Computed values

LiTl2AsBr6 in R-3; r2SCAN with spin–orbit coupling; energy separation of the spin-split valence bands 0.00 meV; valence-band linear Rashba/Dresselhaus spin-splitting coefficient 0.00 eV Å; spin-splitting energy ΔE (CB) 0.00 meV; SOC-induced spin-splitting parameter α (conduction band) 0.00 eV Å
C11H9AgClN3S in P-1, triclinic; r2SCAN with spin–orbit coupling; energy separation of the spin-split valence bands 0.00 meV; valence-band linear Rashba/Dresselhaus spin-splitting coefficient 0.00 eV Å; spin-splitting energy ΔE (CB) 0.00 meV; SOC-induced spin-splitting parameter α (conduction band) 0.00 eV Å
As2 In1 K2 Li1 in Cmce, orthorhombic; r2SCAN with spin–orbit coupling; energy separation of the spin-split valence bands 0.00 meV; valence-band linear Rashba/Dresselhaus spin-splitting coefficient 0.00 eV Å; spin-splitting energy ΔE (CB) 0.00 meV; SOC-induced spin-splitting parameter α (conduction band) 0.00 eV Å
As1 Li1 O2 in P21/c, monoclinic; r2SCAN with spin–orbit coupling; energy separation of the spin-split valence bands 0.00 meV; valence-band linear Rashba/Dresselhaus spin-splitting coefficient 0.00 eV Å; spin-splitting energy ΔE (CB) 0.00 meV; SOC-induced spin-splitting parameter α (conduction band) 0.00 eV Å
Ag2 Ca1 Cl6 Cs2 in C2/m, monoclinic; r2SCAN with spin–orbit coupling; energy separation of the spin-split valence bands 0.00 meV; valence-band linear Rashba/Dresselhaus spin-splitting coefficient 0.00 eV Å; spin-splitting energy ΔE (CB) 0.00 meV; SOC-induced spin-splitting parameter α (conduction band) 0.00 eV Å
CeSe4Cl6 in P-1; r2SCAN with spin–orbit coupling; energy separation of the spin-split valence bands 0.00 meV; valence-band linear Rashba/Dresselhaus spin-splitting coefficient 0.00 eV Å; spin-splitting energy ΔE (CB) 0.00 meV; SOC-induced spin-splitting parameter α (conduction band) 0.00 eV Å
CuRhS2 in R3m; r2SCAN with spin–orbit coupling; energy separation of the spin-split valence bands 13 meV; spin-splitting energy ΔE (CB) 87 meV
C12H13N5O2 in P-1, triclinic; r2SCAN with spin–orbit coupling; energy separation of the spin-split valence bands 0.00 meV; valence-band linear Rashba/Dresselhaus spin-splitting coefficient 0.00 eV Å; spin-splitting energy ΔE (CB) 0.00 meV; SOC-induced spin-splitting parameter α (conduction band) 0.00 eV Å